First-principles data

rubidium terbium bismuth sulfide (Rb4Tb3BiS8) [R-3m, no. 166] by r²SCAN+rVV10 => electron mass m* in the basal (ab) plane 0.61 m_0, effective mass of electrons along the crystallographic c axis 0.73 m_0
mercury beryllium sulfide (HgBeS2) [Cm, no. 8] by r2SCAN => effective mass of electrons along the crystallographic c axis 0.21 m_0, electron mass parallel to the b-axis 0.23 m_0, electron effective mass perpendicular to the bc plane 0.32 m_0
Na2ZnMnO4 [P2/m] by r²SCAN+U => electron mass parallel to the b-axis 0.98 m_0, me* along [101] 1.9 m_0, electron effective mass at 3° from [10−1] 23 m_0
CsKPo2 [P-6m2, no. 187] by r²SCAN+rVV10 => electron mass m* in the basal (ab) plane 1.4 m_0, effective mass of electrons along the crystallographic c axis 0.082 m_0
NaMnPaN3 [C2/m] by r2SCAN => effective mass of electrons along the crystallographic c axis 1.0 m_0, electron mass parallel to the b-axis 2.0 m_0, electron effective mass perpendicular to the bc plane 26 m_0
Cs2(O2)F6 [P1] by r2SCAN => me* along [01−1] 2.8 m_0, effective electron mass in the a direction 11 m_0, electron effective mass at 3° from [011] 42 m_0
strontium cadmium chloride (Sr2CdCl6) [P2_1/c, no. 14] by r²SCAN+rVV10 => me* (11° from a*) 0.64 m_0, electron mass transverse to that direction 0.57 m_0
lead ruthenium fluoride (PbRuF7) [P-1, no. 2] by r²SCAN+rVV10 => effective mass mn* for electrons 13° away from the c axis 25 m_0
rubidium lithium plutonium oxide (Rb4LiPu3O12) [Fmm2, no. 42] by r2SCAN => electron mass parallel to the b-axis 2.9 m_0, effective electron mass in the a direction 3.4 m_0, effective mass of electrons along the crystallographic c axis 32 m_0
PbCdGeO5 [C2/c, no. 15] by r2SCAN => effective mass mn* for electrons 4° away from the c axis 0.26 m_0, electron mass transverse to that direction 0.24 m_0
NbS2Cl2 [C2/m, no. 12] by r²SCAN+rVV10 => me* (8° from a*) 1.3 m_0, electron mass parallel to the b-axis 2.7 m_0, effective mass mn* for electrons 8° away from the c axis 3.1 m_0
Na2MnFeO4 [P2/m] by r²SCAN+U => effective electron mass in the a direction 0.75 m_0, electron mass parallel to the b-axis 1.1 m_0, effective mass of electrons along the ab-plane normal 49 m_0
La2O2(O2) [Amm2, no. 38] by r2SCAN => effective electron mass in the a direction 0.41 m_0, electron mass parallel to the b-axis 1.2 m_0, effective mass of electrons along the crystallographic c axis 1.8 m_0
indium molybdenum oxide (InMoO4) [C2/c, no. 15] by r²SCAN+U => effective mass mn* for electrons 4° away from the c axis 1.3 m_0, me* (4° from a*) 21 m_0
samarium oxyiodide [P4/nmm, no. 129] by r²SCAN+rVV10 => electron mass m* in the basal (ab) plane 1.5 m_0, effective mass of electrons along the crystallographic c axis 1.1 m_0
Ac4O2S3F2 [P-3m1, no. 164] by r2SCAN => electron mass m* in the basal (ab) plane 0.68 m_0, effective mass of electrons along the crystallographic c axis 1.5 m_0
PrZn3As3 [P63/mmc] by r2SCAN => electron mass m* in the basal (ab) plane 0.37 m_0, effective mass of electrons along the crystallographic c axis 0.65 m_0
La4O4(PO4)Cl [Pmn2_1, no. 31] by r2SCAN => electron mass parallel to the b-axis 1.2 m_0, effective electron mass in the a direction 1.3 m_0, effective mass of electrons along the crystallographic c axis 2.5 m_0
RbFe(SeO4)2 [P321, no. 150] by r²SCAN+U => electron mass m* in the basal (ab) plane 28 m_0
lithium strontium phosphide (LiSrP) [P6_3/mmc, no. 194] by r2SCAN => electron mass m* in the basal (ab) plane 0.38 m_0, effective mass of electrons along the crystallographic c axis 1.1 m_0
NiP2O7 [C2, no. 5] by r²SCAN+U => me* (8° from a*) 15 m_0, effective mass mn* for electrons 8° away from the c axis 43 m_0
TlSn2(PO4)3 [R-3c, no. 167] by r2SCAN => electron mass m* in the basal (ab) plane 0.57 m_0, effective mass of electrons along the crystallographic c axis 0.54 m_0
strontium bismuth aluminum selenide (Sr2BiAlSe5) [Cmc2_1, no. 36] by r²SCAN+rVV10 => effective electron mass in the a direction 0.20 m_0, effective mass of electrons along the crystallographic c axis 2.4 m_0, electron mass parallel to the b-axis 4.1 m_0
In2SiSe3 [P-1, no. 2] by r²SCAN+rVV10 => electron effective mass at 10° from [111] 0.33 m_0, electron effective mass at 25° from the b axis 0.64 m_0, electron effective mass at 20° from [1−1−1] 1.4 m_0